Calculations on As$_3$BGaIn (Cm, no. 8) with DFT (r2SCAN) yield a density of 5.536 g/cm³, a mean distance to the nearest neighbour of 2.249 Å, a lattice constant a of 12.93 Å, a lattice constant b of 3.849 Å, a lattice constant c of 5.621 Å and a β of the conventional cell of 115.7 °.
Calculations on HfMoO$_6$Sr$_2$ (P2$_1$/c, no. 14) with r²SCAN+U yield an energy above hull of 7 meV/atom, a density of 6.82 g/cm³ and a formation energy with spin-orbit coupling of -3.181 eV/atom.
With DFT (r2SCAN), we obtain for the (1 0 1) face of tetragonal PSn a surface energy of 0.3 J/m².
Calculations on Fe$_3$Ge (Fm$\bar{3}$m, no. 225) (uniaxially strained by +1.2% along [111]) with DFT (PBEsol) yield a lowest optical phonon at the zone centre (negative if imaginary) of 210.8 cm⁻¹.
With DFT (r2SCAN), we obtain for BaCuSiSr (Amm2, no. 38) a density of 4.34 g/cm³, an energy above competing phases of 94 meV/atom, a cohesive energy of 3.36 eV/atom and a states at Fermi level of 0.60 per eV per atom.
Calculations on Ce$_2$Cs$_2$PaSe$_6$ (C2/m, no. 12) with hybrid DFT (HSE06) yield a calculated band gap of 2.1 eV.
Calculations on BiLa$_3$S$_6$ (P2$_1$/m, no. 11) with DFT (r2SCAN) yield a bulk modulus of 73 GPa.
Calculations on P$_2$O$_5$ (100)/RuSi (100) with r²SCAN+rVV10 yield a work of separation of 0.33 J/m², a shortest distance across of 2.27 Å and an interface dipole of -0.64 eV.
Calculations on ordered Hf$_{0.5}$Zr$_{0.5}$B$_2$ (P6/mmm, no. 191) with G0W0 from r²SCAN yield an inelastic mean free path of electrons at 5 eV by G0W0 of 3.2 nm.
With HISS, we obtain for the (0 1 0) face of GeNSr$_2$Zn (P2$_1$/m, no. 11) (d$_{slab}$ = 3.8 Å) a calculated band gap of 1.0 eV.
With DFT (PBEsol), we obtain for RbNaCdO2 (C2/m) a shear modulus (Hill average) of 10.48 GPa, a Young's modulus (Hill average) of 29.08 GPa, a highest zone-centre vibration of the computed cell of 483.5 cm⁻¹, a Poisson's ratio (Hill average) of 0.388, a longitudinal speed of sound in a polycrystal of 3.529 km/s and a transverse speed of sound in a polycrystal of 1.510 km/s.
With DFT (r2SCAN), we obtain for KSb (P2$_1$/c, no. 14) a shear modulus of 8 GPa and a Young's modulus of 20 GPa.
Calculations on BaO$_3$Ti (C2/c, no. 15) (at 300 kelvin) with DFT (r2SCAN) yield a frequency below which heat is carried in 100 nm grains (50%) of 71 cm-1 and a frequency below which heat is carried in 100 nm grains (90%) of 368 cm-1.
With DFT (r2SCAN), we obtain for As$_2$BaLaNi$_2$ (P$\bar{3}$m1, no. 164) an interband ε2 (3 eV) of 6.8 and an interband ε2 (5 eV) of 6.7.
With DFT (PBEsol), we obtain for ordered GeS$_{0.25}$Se$_{0.25}$Te$_{0.5}$ (R3m, no. 160) ((0001) biaxial strain, ε = -1%) a lowest optical phonon at the zone centre (negative if imaginary) of 53.54 cm⁻¹.
Calculations on Ba$_3$CoN$_2$O (P4/mmm, no. 123) with DFT (r2SCAN) yield a lowest optical phonon at the zone centre (negative if imaginary) of 48.52 cm⁻¹.
With r²SCAN+DMFT at 600 K with a fixed double counting, we obtain for Hf2TiN2 (C2/m) a magnetic ions' share of the states at the poorer edge of the gap by DMFT, taken as 0 if there is no gap or a wide band sets it of 0.00 %.
With hybrid DFT (HSE06), we obtain for NiFe5(PO4)6 (P1) a sizes of the largest moments within atomic spheres (Fe) of 4.15 μB, a sizes of the largest moments within atomic spheres (Ni) of 2.12 μB and a sizes of the largest moments within atomic spheres (O) of 0.21 μB.
With r²SCAN with HSE06 band edges, we obtain for O$_6$ScY$_3$ (R$\bar{3}$, no. 148) a p type limit above valence band of 0.77 eV.
With DFT (r2SCAN), we obtain for LaMoN$_3$ (C2/c, no. 15) a bulk modulus of 91 GPa.
With r²SCAN+rVV10, we obtain for Ba$_4$CuRh (P2/m, no. 10) an electrons per atom (filled shells, Ba 5p) of 6.0, a band centre from the Fermi level (filled shells, Ba 5p) of -14.13 eV, an electrons per atom (filled shells, Rh 4d) of 9.1, a band centre from the Fermi level (filled shells, Rh 4d) of -1.80 eV, an electrons per atom (filled shells, Cu 3d) of 9.9 and a band centre from the Fermi level (filled shells, Cu 3d) of -3.08 eV.
With DFT (r2SCAN), we obtain for BaNi$_9$P$_5$ (P6$_3$/mmc, no. 194) an elastic constant (C11) of 274 GPa, an elastic constant (C12) of 104 GPa, an elastic constant (C13) of 131 GPa, an elastic constant (C33) of 250 GPa and an elastic constant (C44) of 81.5 GPa.
Calculations on a PrScO$_3$ (100)/LaFeO$_3$ (100) heterostructure with r²SCAN+rVV10 with HSE06 band edges (remark: 4f levels left out) yield a valence offset (film less substrate) of -0.88 eV and a conduction offset (film less substrate) of 1.53 eV.
Calculations on AgCo$_2$Ru (P3m1, no. 156) (at 3 gigapascals) with DFT (r2SCAN) (remark: without LO-TO splitting) yield a highest zone-center phonon of 309 cm⁻¹.